DFT results

* TiV6W in Amm2: r2SCAN mean Bader charge (Ti) 0.95 e, mean Bader charge (V) 0.12 e, mean Bader charge (W) -1.66 e
* chenite (Pb4Cu(SO4)2(OH)6): r2SCAN+U mean Bader charge (Pb) 1.48 e, mean Bader charge (Cu) 1.27 e, mean Bader charge (H) 0.60 e, mean Bader charge (S) 4.04 e, mean Bader charge (O) -1.35 e
* Ti6BAs2 in P-62m: r2SCAN mean Bader charge (Ti) 1.02 e, mean Bader charge (B) -2.24 e, mean Bader charge (As) -1.94 e
* CsFe2As2 in I4/mmm: r2SCAN mean Bader charge (Cs) 0.75 e, mean Bader charge (Fe) 0.59 e, mean Bader charge (As) -0.97 e